First-principles data

Compound	Space group	System	Method	Remark	Result
BiAs5S2Te7	No. 8	-	DFT (LDA)	doubtful: it includes the strain energy of another functional's geometry	formation energy -0.02 eV/atom
Si2As2O7	No. 2	-	r²SCAN+rVV10	-	bulk over shear modulus 1.57; longitudinal sound speed 3.23 km/s; transverse sound speed 1.90 km/s; mean sound speed 2.10 km/s; Debye temperature 258 K; minimum lattice thermal conductivity 0.66 W/(m K)
bcc tantalum	-	-	r²SCAN+rVV10	-	magnetic moment 0.00 μB/atom
Wadsley–Roth Nb9O21(PO4)	No. 82	holes	r²SCAN + SOC	-	Seebeck coefficient at 900 K (doping 1e+18 per cm³) 767 μV/K; Seebeck coefficient at 900 K (doping 1e+19 per cm³) 569 μV/K; Seebeck coefficient at 900 K (doping 1e+20 per cm³) 371 μV/K; Seebeck coefficient at 900 K (doping 1e+21 per cm³) 179 μV/K
Mg6RhGa2	No. 189	-	DFT (r2SCAN)	-	reflectance (450 nm) 67 %; reflectance (550 nm) 69 %; reflectance (633 nm) 74 %; reflectance (650 nm) 74 %
InPS	P21/m	-	DFT-PBEsol	without LO-TO splitting	highest zone-center phonon 368 cm-1
Ti2SiSb3	No. 115	-	DFT (r2SCAN)	-	mean Bader charge (Ti) 1.27 e; mean Bader charge (Si) -0.52 e; mean Bader charge (Sb) -0.67 e
Ca2Co3As4	No. 115	-	r²SCAN+rVV10	-	bulk modulus 94 GPa